DFT results

Task: estimate the r2SCAN result for orthorhombic RhInZnO4 in Imma.
Answer: mean polar LO phonon energy 55 meV

Task: estimate the r2SCAN result for orthorhombic Li3BS3 (lithium orthothioborate) in Pnma.
Answer: mean polar LO phonon energy 53 meV

Task: estimate the r2SCAN result for γ-trisilicon tetranitride.
Answer: mean polar LO phonon energy 126 meV

Q: What does r2SCAN give for BaAuSeF in Cmme?
A: The mean polar LO phonon energy is 24 meV.

Task: estimate the r2SCAN result for orthorhombic Cu3PS4 (copper(I) tetrathiophosphate) in Pmn2_1.
Answer: mean polar LO phonon energy 44 meV

Task: estimate the r²SCAN+rVV10 and r²SCAN result for hexagonal Mo3Te4Se2 in P-6m2.
Answer: mean polar LO phonon energy 31 meV

Q: What does r2SCAN give for rock-salt yttrium(III) nitride?
A: The mean polar LO phonon energy is 68 meV.

Task: estimate the r2SCAN result for rhombohedral RhYF6 in R-3.
Answer: mean polar LO phonon energy 55 meV

Q: What does r2SCAN give for monoclinic Zn3Rb2O4 in C2/c?
A: The mean polar LO phonon energy is 48 meV.

Task: estimate the r2SCAN result for monoclinic IrSnSe in P2_1/c.
Answer: mean polar LO phonon energy 24 meV

Task: estimate the r²SCAN+rVV10 and r²SCAN result for monoclinic AlLaTe2 in Pm.
Answer: mean polar LO phonon energy 21 meV

Task: estimate the r²SCAN+rVV10 and r²SCAN result for hexagonal Ge3Sb2O9 in P6_3/m.
Answer: mean polar LO phonon energy 62 meV

Task: estimate the r2SCAN result for Ag5(AsO4)Se in P4/nmm.
Answer: mean polar LO phonon energy 22 meV

Task: estimate the r2SCAN result for tetragonal ScSrS2F in P4/mmm.
Answer: mean polar LO phonon energy 38 meV

Q: What does r2SCAN give for ScAsO3 in R3m?
A: The mean polar LO phonon energy is 79 meV.

Q: What does r²SCAN+rVV10 and r²SCAN give for tetragonal Zn2CdMg2Te5 in I-4m2?
A: The mean polar LO phonon energy is 27 meV.

Task: estimate the r2SCAN result for cubic Ge3As4 in P-43m.
Answer: mean polar LO phonon energy 29 meV

Task: estimate the r2SCAN result for orthorhombic Sr4Ba3O7 in Immm.
Answer: mean polar LO phonon energy 50 meV

Q: What does r2SCAN give for MgNbRuIn in F-43m?
A: The mean polar LO phonon energy is 29 meV.

Task: estimate the r2SCAN result for cubic RhSbTe in P2_13.
Answer: mean polar LO phonon energy 25 meV

Q: What does r²SCAN+rVV10 and r²SCAN give for orthorhombic CuYBaTe2S in Cmcm?
A: The mean polar LO phonon energy is 24 meV.

Task: estimate the r²SCAN+rVV10 and r²SCAN result for trigonal W3Te4Se2 in P3m1.
Answer: mean polar LO phonon energy 26 meV

Q: What does r²SCAN+rVV10 and r²SCAN give for monoclinic Sn3S4 in C2/m?
A: The mean polar LO phonon energy is 25 meV.

Q: What does r²SCAN+rVV10 and r²SCAN give for monoclinic MgAgLaTe3 in P2_1/m?
A: The mean polar LO phonon energy is 22 meV.